DFT results

Q: What does r²SCAN, against HSE06's band edges give for Fe on Si's site in BaSiO3 in P212121?
A: The defect donor level below the conduction band edge is 5.01 eV, the acceptor level position above E$_{v}$ is 2.65 eV and the distance of the deepest charge transition level from the closer band edge is 2.65 eV.